DFT results

Compound & Space group & System & Method & Median mean free path of heat carriers [nm] & v$_{median}$ of heat-carrying phonons [km/s] & Median heat-carrier lifetime [ps] \\
\hline
In2 O8 Sn1 Te1 & Cmmm & at T = 600 K & DFT (r2SCAN) & 26 & 3.5 & 7.3 \\
HgAl2S4 & Fd-3m & at 600 K & DFT (r2SCAN) & 5.0 & 2.5 & 2.3 \\
SrCaF2 & R-3m & at 300 K & DFT (r2SCAN) & 24 & 2.6 & 8.9 \\
LaSeF & P63/mmc & at 300 K & DFT (r2SCAN) & 19 & 2.2 & 9.2 \\
tin niobate & C2/c & at T = 300 K & DFT (r2SCAN) & 8.9 & 2.7 & 3.9 \\
Tb2Cu(SO4)2(TeO3)2 & P-1 & at 300 K & DFT (r2SCAN) & 20 & 2.4 & 7.7 \\
natalyite (NaVSi$_{2}$O$_{6}$) & - & at T = 600 K & r2SCAN+U & 13 & 4.0 & 3.0 \\
La2 O4 & Immm & at T = 300 K & DFT (r2SCAN) & 24 & 2.7 & 9.1 \\
Cs2SnAs2O6 & P-3m1 & at 300 K & DFT (r2SCAN) & 8.0 & 2.2 & 3.2 \\
In2O3 & Pbca & at 600 K & DFT (r2SCAN) & 35 & 2.9 & 11 \\
Ho2 O2 Se1 & P$\bar{3}$m1 & at T = 300 K & DFT (r2SCAN) & 44 & 2.3 & 21 \\
Ag3 Pt1 & Pm$\bar{3}$m & at T = 300 K & DFT (r2SCAN) & 5.6 & 1.8 & 3.3 \\